HSE06 + spin-orbit coupling gives Ti3GaC2 in P63/mmc an electrical conductivity per relaxation time σ/τ of the undoped material at 300 K of 300 ×10¹⁸ per Ω m s, an electrical conductivity per relaxation time σ/τ of the undoped material at 600 K of 300 ×10¹⁸ per Ω m s and an electrical conductivity per relaxation time σ/τ of the undoped material at 900 K of 300 ×10¹⁸ per Ω m s. r2SCAN + spin-orbit coupling gives GaSiS₃ in P-31m an undoped conductivity σ along lattice vector a divided by scattering time τ at 900 K of 0.00066 ×10¹⁸ per Ω m s and an intrinsic σ/τ along c at 900 K of 0.00066 ×10¹⁸ per Ω m s.